Computed values

With DFT (r2SCAN), we obtain for Ti2IrCu (space group P4/mmm) a shortest Ti–Cu distance of 2.67 Å and a shortest Ti–Ir distance of 2.67 Å.
Calculations on K3BaAc2O6 (space group C2/m) with DFT (r2SCAN) yield a shortest Ac–O distance of 2.45 Å, a shortest Ba–O distance of 2.66 Å and a shortest K–O distance of 2.76 Å.